Calculated properties

* TiNbCo4 (space group P4122): PET-OMat-S (machine-learned potential) cell volume V (24 atoms) 298.6 Å³, volume per atom 12.44 Å³
* Ba3 P4 Zn2 (space group C2/m): r2SCAN+rVV10 cell volume (18 atoms) 459.4 Å³
* Au3SbSe4 (space group I-42m): HSE06 unit-cell volume 431.8 Å³, number of atoms in the cell 16
* HfTaMo2Ge2 (space group P4mm): r2SCAN unit cell volume (Z = 1) 100.1 Å³
* Au1 Co1 P1 (space group P4/nmm): HSE06 unit cell volume 82.98 Å³, number of atoms in the cell 6
* Au1 K3 O2 Te1 Tl2 (space group P-4m2): r2SCAN+D3(BJ)-ATM cell volume (9 atoms) 256.9 Å³, volume per atom 28.55 Å³
* Cs1 Pd1 S2 Tl1 (space group Cm): PBEsol conventional cell volume 263.7 Å³, number of formula units Z 2
* KRuO3 (space group Pm-3m): PBEsol conventional cell volume 57.40 Å³, number of atoms in the cell 5
* AuCuIn4 (space group I422): SevenNet-0 (machine-learned potential) volume of the conventional unit cell 263.4 Å³, number of atoms in the cell 12, volume per atom 21.95 Å³
* Na2Fe5O7 (space group C2): r2SCAN volume of the conventional unit cell 347.2 Å³, number of atoms in the cell 28, volume per atom 12.40 Å³
* Mg2 Ni3 Sn1 (space group P-3m1): r2SCAN cell volume (Z = 1) 84.48 Å³
* ErNiAs (space group F-43m): HSE06 unit-cell volume 218.1 Å³, number of atoms in the cell 12
* B1 Ni1 Rh2 Sc1 (space group P4/mmm): r2SCAN volume of the unit cell 64.81 Å³, number of atoms in the cell 5
* K2 Mg1 O6 Si2 (space group I-42m): r2SCAN cell volume 638.4 Å³, number of formula units Z 4
* Bi1 Br3 (space group R-3): PET-OMAD-S+D3(BJ) (machine-learned potential) unit cell volume (hexagonal axes) 769.1 Å³, number of formula units Z 6, volume per atom 32.04 Å³
* Fe1 Se1 (space group P4/nmm): r2SCAN+rVV10 (remark: doubtful) conventional cell volume (4 atoms) 72.48 Å³